DFT results

ErBi2O4Cl in P4/mmm, #123 by DFT (r2SCAN) -> square root of the c-axis mean-square displacement (MSD) of Cl at 298 K 0.136 Å, u_rms,⊥c(Cl, 298 K) 0.125 Å
CrZn4 in I4/m, #87 by DFT (r2SCAN) -> formation energy per atom 0.03 eV/atom